Simulation summary

Formula	Space group	Functional	Remark	ΔH_mix relative to SnSi6C (Cm) and SnGe6C (Cm) [meV per atom]
SnSi4Ge2C	Cm	HSE06	doubtful: it includes the strain energy of another functional's geometry	8.366